crystal; symmetry; theory; Re(ε) at 633 nm; imaginary dielectric function ε2(633 nm)
Zr4GaC3; No. 194; r²SCAN; 1.9; 18
YNiSb2; P4/nmm; r²SCAN; -1.1; 9.5
HfPt2Zn3; No. 191; r²SCAN; -7.3; 15
ZrPd4In3; P4/mmm; r²SCAN; 5.8; 13